Calculated properties

## Ti10C9 [C2/c]
DFT (r2SCAN) results
average Bader volume per Ti atom: 8.7 Å³
average Bader volume per C atom: 12.9 Å³

## Au3In2Sb2 [C2/m]
DFT (r2SCAN) results
average Bader volume per Au atom: 24.7 Å³
average Bader volume per In atom: 21.1 Å³
average Bader volume per Sb atom: 26.1 Å³

## tetragonal Y$_2$Ir$_4$GaSn$_3$ [P$\bar{4}$m2]
DFT (r2SCAN) results
average Bader volume per Y atom: 16.3 Å³
average Bader volume per Ir atom: 25.0 Å³
average Bader volume per Ga atom: 14.6 Å³
average Bader volume per Sn atom: 18.5 Å³

## orthorhombic La$_5$Ni$_2$In$_4$ [Pbam]
DFT (r2SCAN) results
average Bader volume per La atom: 24.7 Å³
average Bader volume per Ni atom: 21.3 Å³
average Bader volume per In atom: 32.1 Å³

## ScV5Ru6 [Cmmm]
DFT (r2SCAN) results
average Bader volume per Sc atom: 9.2 Å³
average Bader volume per V atom: 9.6 Å³
average Bader volume per Ru atom: 18.3 Å³

## hexagonal Mg$_{13}$Ag$_3$ [P$\bar{6}$m2]
DFT (r2SCAN) results
average Bader volume per Mg atom: 10.2 Å³
average Bader volume per Ag atom: 55.4 Å³

## tetragonal In$_{12}$Sn$_3$Bi [P4/mmm]
DFT (r2SCAN) results
average Bader volume per In atom: 26.2 Å³
average Bader volume per Sn atom: 29.2 Å³
average Bader volume per Bi atom: 32.7 Å³

## orthorhombic Sc$_3$Fe [Pnma]
DFT (r2SCAN) results
average Bader volume per Sc atom: 15.5 Å³
average Bader volume per Fe atom: 33.6 Å³